First-principles data

2H-molybdenum disulfide, n-type carriers by HSE06+SOC -> S at carrier concentration 1e+18 cm⁻³ and T = 600 K -717 μV/K, S at carrier concentration 1e+19 cm⁻³ and T = 600 K -519 μV/K, S at carrier concentration 1e+20 cm⁻³ and T = 600 K -322 μV/K, S at carrier concentration 1e+21 cm⁻³ and T = 600 K -139 μV/K